Simulation summary

crystal, symmetry, theory, remark, highest phonon wavenumber at q = 0 (without LO–TO splitting) [cm-1]
ZnMgSe2, No. 160, DFT-LDA, without LO-TO splitting, 303